Calculated properties

Within hybrid DFT (HSE06), BAl3N3P (Amm2) (remark: without LO-TO splitting) is found to have a highest zone-center phonon of 836 cm⁻¹.
orthorhombic V₂Mn₃O₈ was studied in r2SCAN+U, where its theoretical least direct gap equals 2.06 eV.
Within r2SCAN+U, Mn₅Ba₆O₁₆ (Cmce) is found to have an energy above hull of 0.0 meV/atom and a density of 5.96 g/cm³.
Nitrogen-vacancy-assisted migration of nitrogen-site oxygen in BN (hexagonal, +2 charge state) was studied in hybrid DFT (HSE06) (remark: The guest and the vacancy have formal charges of one sign, so they may repel, and be kept together only by the definition; At the highest saddle the closed shell isn't the lowest electronic state; this method missed its lab check), where its migration barrier (within the (0 0 1) plane) equals 6.15 eV.
Nb6Mn5Ru (Immm) was studied in DFT (r2SCAN), where its magnetic moment equals 0.00 μB per atom.
Within DFT (r2SCAN), PtRuNb₂ (P4/mmm) is found to have a nearest neighbours (Nb–Pt) of 2.80 Å and a nearest neighbours (Nb–Ru) of 2.80 Å.
Within DFT (r2SCAN), Mg8RuAg2 (C2/m) is found to have a colour CIELAB (L*) of 85, a colour CIELAB (a*) of -1, a colour CIELAB (b*) of -1 and a colour CIELAB (C*) of 1.
Within DFT (r2SCAN), Au₁₂Cu₂K₃ (Cmmm) is found to have a density of 12.03 g/cm³, an energy above competing phases of 52 meV/atom, a cohesive energy of 3.21 eV/atom and a states at Fermi level of 0.24 per eV per atom.
Within MACE-MPA-0 (machine-learned potential), Nb₃AgO₈ (C2/c) is found to have a shear modulus (Hill average) of 43.08 GPa, a Young's modulus (Hill average) of 113.2 GPa, a Poisson's ratio (Hill average) of 0.314, a longitudinal speed of sound in a polycrystal of 5.408 km/s, a transverse speed of sound in a polycrystal of 2.816 km/s and an elastic Debye temperature of 397.9 K.
Sr3Zn3In2 (Cmcm) was studied in DFT (r2SCAN), where its bulk modulus equals 37 GPa.
Within DFT (r2SCAN), Mo₉Se₁₁ (P6₃/m) (at 300 kelvin) (remark: metallic, and in good metals electrons carry most of the heat; the lattice part leaves out scattering by electrons, so may be too high) is found to have a lattice thermal conductivity (a) of 1.4 W/(m K), a lattice thermal conductivity (b) of 1.4 W/(m K) and a lattice thermal conductivity (c) of 3.3 W/(m K).
GaPtV₆ (Amm2) was studied in DFT (r2SCAN), where its states at the Fermi level equals 0.80 per eV per atom.
Within hybrid DFT (HSE06), ordered Mg₀.₅Zn₀.₅Zr (P4/mmm) is found to have a theoretical band gap of 0.00 eV.
Ga2B2As3Sb (R3m) (on the lattice of Ga2B2P3Sb) was studied in DFT (PBEsol), where its mean distance to the nearest neighbour equals 2.148 Å and its mean distance from the As site to its first shell of neighbours equals 2.203 Å.
Within DFT (r2SCAN), Cu₄SiP₈ (I4₁/a) is found to have a mean linear thermal expansion at 300 K of 12.0 ppm/K, a mean linear thermal expansion from 300 to 1000 K of 13.0 ppm/K, a fully quasi harmonic thermal expansion at 300 K of 13.4 ppm/K, a mean Gruneisen parameter at 300 K of 1.54, a thermal pressure at 300 K of 3.3 MPa/K and a zero point swelling of 0.61 % of volume.
The point defect V_{Au}⁰ (4-fold site) in Ga₄Au₆Sr (P6̄m2) (33-atom cell, chemical potentials of the pure elements) was studied in DFT (PBEsol), where its formation energy equals 0.87 eV.